* Co(NO<sub>3</sub>)<sub>2</sub>·2H<sub>2</sub>O (P2<sub>1</sub>/c, #14): PBEsol+DMFT at 600 K with no U on the anions, paramagnetic, at long wavelengths static electronic refractive index (DFT+DMFT) 1.75